Computed values

| Formula | Space group | Theory | Remark | Result | experimental value |
|---|---|---|---|---|---|
| V₃GaN | #63 | DFT-r2SCAN | The state that began with all its spins parallel has lost its moments, and lies 3.8 meV per spin above this order in r2SCAN, which is far less than parallel spins do in the model. So its spins don't follow the model, and none of these values can be relied on | AFM–PM transition temperature TN 116 K; mean-field critical temperature 168 K; magnon bandwidth 264 meV | - |
| MnF₂ | #137 | r2SCAN+U | - | AFM–PM transition temperature TN 11 K; mean-field critical temperature 19 K; Weiss temperature -46 K; magnon bandwidth 2.5 meV; maximum spin wave speed c_max 0.94 km s⁻¹ | MnF2 (body-centred tetragonal, P42/mnm): Curie-Weiss temperature = -82 K; MnF2 (phase not stated): Néel temperature = 67 K (tetragonal, uniaxial antiferromagnet) |
| NiTiF6 | Fm-3m | r2SCAN+U | - | AFM–PM transition temperature TN 8.0 K; mean-field critical temperature 11 K; Weiss temperature -11 K; magnon bandwidth 2.9 meV; maximum spin wave speed c_max 2.0 km s⁻¹ | - |
| Ca₂MnN₂ | #12 | DFT-r2SCAN | - | AFM–PM transition temperature TN 115 K; mean-field critical temperature 970 K; Weiss temperature -980 K; magnon bandwidth 108 meV; slowest spin-wave velocity vsw 27 km s⁻¹ | - |